Calculated properties

Compound  Symmetry  Functional  Bulk-to-shear modulus ratio  Compressional wave velocity [km s⁻¹]  Transverse wave speed cT [km s⁻¹]  Average elastic wave velocity vm [km s⁻¹]  Debye temperature [K]  Minimum lattice thermal conductivity κ_min [W/(m·K)]
C8H18N2O4  P-1  r2SCAN+rVV10  2.06  4.50  2.44  2.73  412  1.3
Ca2BiPtO6  P21/c  r2SCAN  2.53  5.40  2.75  3.08  389  1.1